Calculated properties

Q: What does HISS give for AgInTe2 (I-42d) (at 2 GPa)?
A: The lowest optical phonon at the zone centre (negative if imaginary) is 29.51 cm⁻¹.

Q: What does RPBE give for the (111) face of In2CdCo (No. 136) (remark: relaxed again to a volume 9% larger than its try's)?
A: The adsorption energy of CO by RPBE is -1.84 eV, the adsorption energy of COOH by RPBE is -0.77 eV and the adsorption energy of CO less that of COOH by RPBE is -1.07 eV.